Computed values

Formula	Symmetry	Method	Result
AlGa$_{2}$O$_{6}$Sc	C2/c	DFT (r2SCAN)	electronic permittivity 3.65; ionic permittivity 7.90; refractive index 1.91; birefringence 0.050; reflectance below the gap 0.098; electronic polarisability 12.0 Å³ per formula unit
ClLaO$_{7}$Pb$_{6}$	C2/m	hybrid DFT (HSE06)	computed band gap 2.97 eV